DFT results

According to r²SCANh, Ba2FeMn2O10Sm2Zn in No. 115 has a volume of the unit cell (Z = 2) of 474.1 Å³.

According to GGA-PBEsol, ordered In0.75Ga0.25Sb in No. 160 has a unit cell volume (hexagonal axes) of 794.8 Å³, a number of atoms in the cell of 24 and a volume per atom of 33.12 Å³.

At the PBE+D3(BJ) level, Mo2NbSe8W in No. 187 shows a unit cell volume of 240.6 Å³ and a number of formula units Z of 1.

At the r²SCAN level, B2CrGeMo4 in No. 140 shows a unit cell volume of 396.5 Å³, a number of formula units Z of 4 and a volume per atom of 12.39 Å³.

At the GGA-PBEsol level, AlBN2 in No. 115 shows a unit cell volume of 32.25 Å³ and a number of formula units Z of 1.

At the SCAN level, Nb2O6PbSr in No. 123 shows a conventional cell volume (10 atoms) of 134.8 Å³.

According to HSE06+D3, HfS2 in R-3m has a cell volume V (hexagonal axes) of 208.7 Å³ and a number of formula units Z of 3.

According to r²SCAN, rock-salt MgSe in Fm-3m has a conventional cell volume (8 atoms) of 163.1 Å³.

According to HSE06+D3, AlGaInTe3 in No. 8 has a volume of the unit cell of 786.7 Å³ and a number of formula units Z of 4.

According to LDA, Cd2SeTe in P3m1 has a conventional cell volume of 120.7 Å³ and a number of atoms in the cell of 4.

According to PET-OMat-S+D3(BJ) (machine-learned potential), Cu2S3Si in No. 44 has a volume of the unit cell (12 atoms) of 205.1 Å³.

According to r²SCAN, Bi2CaMgRb2 in No. 115 has a conventional cell volume (Z = 1) of 235.8 Å³.